Computed values

BiInCa₃Ba₃O₂ in P4̄m2 was studied in revPBE+D3(BJ), where its unit cell volume (Z = 1) equals 281.3 Å³ and its volume per atom equals 28.13 Å³.